Calculated properties

Ca2Co3Ga9 [C2/c] was studied in r2SCAN, where its enthalpy of formation equals -0.3 eV/atom. Within r2SCAN, tetragonal MgSe2Zn [I-42d] is found to have a powder d_eff of 8.30 pm/V, a maximum SHG coefficient d for parallel pump and harmonic polarizations of 11.3 pm/V and a Miller's rule coefficient Δ of 0.114 pm/V. Within MACE-MPA-0 (machine-learned potential), ZrMn2Ga3 [P4/mmm] (remark: doubtful: it relaxed to a cell whose proportions differ from the given one's by over 8%) is found to have an enthalpy of formation of -0.3 eV/atom. Measurements on LiNbO3 (R3c) find a refractive index of 2.29 (single crystal, at 633 nm, listed as n0). Within HSE06+BSE, ilmenite-type LiNbO3 [R-3] is found to have an electron–hole binding energy of the lowest direct excitonic state of 0.965 eV, an optical gap (lowest bright exciton) of 4.524 eV and a 589 nm refractive index with excitonic contributions included of 2.226. Mg on In's site in InAlN2 [Pmc21] was studied in r²SCAN with HSE06 band edges (remark: further charges may be stable), where its acceptor level (0/-1) above Ev equals 0.58 eV and its acceptor level (0/-1) below Ec equals 1.92 eV. Within r²SCAN+rVV10, recoil-free γ-ray resonance absorption by antimony-121 in orthorhombic AsSb2SeSn4 [Fmm2] is found to have a δIS (Sb, rel. to InSb) of -1.09 mm/s and an electric quadrupole interaction parameter eQV_zz for antimony of -1.56 mm/s. Within r²SCAN+rVV10, tetragonal CdTe2Zn [P-4m2] is found to have a calculated Eg^dir of 1.38 eV. CaIrO3-type magnesium metasilicate (-2% biaxial strain parallel to (001)) was studied in r2SCAN, where its median energy of optical transitions equals 14.87 eV, its elastic strain energy equals 12.14 meV atom⁻¹ and its mean in-plane stress (negative in compression) equals -11.90 GPa. Within r2SCAN, monoclinic AlGaNi4 [C2/m] is found to have a σ_abs/V for a small spherical nanoparticle in water at λ = 400–700 nm of 24 μm²/μm³ and a σ_abs/V for a small spherical nanoparticle in water at λ = 700–1350 nm of 5.7 μm²/μm³. Ga_Al⁰ (site 2 of 3) in triclinic Al3Ga2N2P3 [P1] (supercell size: 30 atoms, reference: pure elements) was studied in HSE06 (remark: doubtful: it includes the strain energy of another functional's geometry), where its formation energy E_f equals 0.8 eV. trigonal Cd3HgS3Se [P3m1] was studied in Stillinger-Weber (force field), where its lowest optical-branch frequency at the BZ center (negative for an imaginary mode) equals 49.59 cm^-1. monoclinic CuScSe3Sn [P2_1/m] was studied in r²SCAN shifted to the HSE06 gap, where its static refractive index n(0) equals 3.21, its electronic dielectric constant equals 10.3, its n(589 nm) equals 3.90, its long-wavelength birefringence equals 0.109, its Δn(589 nm) equals 0.249 and its direct absorption onset at α = 1 μm⁻¹ equals 2.01 eV. tetragonal MgRh3Sc2 [P4/mmm] was studied in r2SCAN, where its unscreened Drude plasma energy equals 4.97 eV, its lowest principal unscreened plasma frequency equals 4.69 eV, its lowest plasmon excitation energy equals 9.63 eV, its negative of the ratio of the real to the imaginary part of the permittivity at 633 nm equals 0.52, its percentage of solar radiation absorbed by an opaque slab equals 40 % and its visible light transmission (VLT) through a 10 nm film equals 38 %. Within r²SCAN shifted to the HSE06 gap, CeYS3 [Pnma] is found to have a na(589 nm) of 2.61, a nb(589 nm) of 2.51 and a refractive index for 589 nm light polarised parallel to the c-axis of 2.59. Na2Sr3NpS6 [C2/m] was studied in r²SCAN+rVV10, where its Np-projected spin moment magnitude from a calculation with spin-orbit coupling equals 2.80 μB. KNdTe4 [P4/nbm] was studied in r²SCAN+rVV10, where its root-mean-square displacement of K along one axis at 0 K equals 0.067 Å, its root-mean-square displacement of Nd along one axis at 0 K equals 0.038 Å and its root-mean-square displacement of Te along one axis at 0 K equals 0.042 Å. Within r²SCAN+rVV10, CrPSe3S [C2/m] (at 600 K) is found to have a κL ∥ a (within one 100 nm grain) of 2.8 W/(m K), a single-grain lattice thermal conductivity κl (b axis, 100 nm grain) of 1.8 W/(m K) and a lattice thermal conductivity along the c axis within a single 100 nm grain of 0.47 W/(m K). Interstitial H in InNbO4 [P2/c] was studied in DD-RSH-CAM (remark: further charges may be stable), where its donor level (+1/0) above Ev equals 4.84 eV and its donor level (+1/0) below Ec equals 1.11 eV. Within HSE06, H_i in rhombohedral ZnInGaO4 (indium gallium zinc oxide) [R3m] is found to have a donor level (+1/0) above Ev of 3.00 eV and a donor level (+1/0) below Ec of 0.03 eV. C15H13NO4 [P-1] was studied in r²SCAN+rVV10, where its effective hole mass along a direction 3° from the a axis equals 4.7 m₀, its hole effective mass at 4° from the normal to the ac plane equals 8.0 m₀ and its hole effective mass at 10 degrees from the crystallographic c direction equals 25 m₀. Within r2SCAN, beta-pentalithium aluminate (T = 300 K) is found to have a third-order anharmonic force in classically sampled thermal configurations as a percent of the harmonic force of 19, a 100 × τ_4ph⁻¹/τ_total⁻¹ for heat-carrying modes of 5 and a percentage of lattice thermal conductivity from wave-like tunnelling of 8. Within HSEsol, tetragonal ErGeS [P4/nmm] is found to have a largest on-site spin moment of 2.950 μB. Within r2SCAN, tetragonal AuPd9Sb2 [P4/mmm] is found to have an absorptive part of the interband relative permittivity at 3 eV of 12 and an absorptive part of the interband relative permittivity at 5 eV of 6.0. Within HSE06, trigonal Cd3MgSSe3 [P3m1] is found to have a unit cell dimension a of 4.271 Å, a lattice parameter c of 13.90 Å, a calculated density of 4.769 g/cc, a ⟨dNN⟩ of 2.589 Å, a smallest first-neighbour distance of sulfur of 2.553 Å and a maximum distance from S to its first-shell neighbors of 2.582 Å.